DFT results

compound & space group & method & result \\
\hline
chromium oxide bromide & Pmmn, no. 59 & r2SCAN+U+rVV10 & unit-cell volume (6 atoms) 104.4 Å³; volume per atom 17.40 Å³ \\
LiRhCo$_2$C & P4/mmm, no. 123 & SevenNet-0 (machine-learned potential) & unit-cell volume (Z = 1) 56.32 Å³ \\
Cs2IrF6 & Fm-3m & DFT (r2SCAN) & unit-cell volume 731.5 Å³; number of atoms in the cell 36; volume per atom 20.32 Å³ \\
DyCuP$_2$ & I$\bar{4}$m2, no. 119 & DFT (PBEsol) & unit-cell volume 136.4 Å³; number of atoms in the cell 8; volume per atom 17.05 Å³ \\
Ba$_2$Ag$_2$AsBi & P$\bar{6}$m2, no. 187 & hybrid DFT (HSE06) & unit-cell volume (6 atoms) 185.1 Å³ \\
TaRhTe2 & Pmna & rev-vdW-DF2 & unit-cell volume (16 atoms) 379.8 Å³; volume per atom 23.74 Å³ \\
Ba$_3$PBi & P$\bar{6}$m2, no. 187 & AM05 & unit-cell volume (Z = 1) 239.6 Å³ \\
beta-trisilicon tetranitride & P6$_3$/m, no. 176 & SevenNet-l3i5 (machine-learned potential) & unit-cell volume (14 atoms) 148.6 Å³ \\
NaY2S3 & P63/mmc & DFT (r2SCAN) & unit-cell volume 267.6 Å³; number of formula units Z 2; volume per atom 22.30 Å³ \\
Ru$_2$CuAl$_3$ & P3m1, no. 156 & PET-MAD-S 1.6 (machine-learned potential) & unit-cell volume (6 atoms) 83.42 Å³ \\
Ba$_2$SmMgN$_3$ & P$\bar{6}$m2, no. 187 & DFT (r2SCAN) & unit-cell volume (7 atoms) 138.9 Å³; volume per atom 19.84 Å³ \\
K$_3$NaN$_4$Br$_2$ & Cm, no. 8 & optB88-vdW & unit-cell volume 466.2 Å³; number of formula units Z 2 \\